{"compound": "SrZnBi2", "space_group": "I4/mmm", "method": "r²SCAN+rVV10", "unit-cell volume [Å³]": 468.5, "number of formula units Z": 4}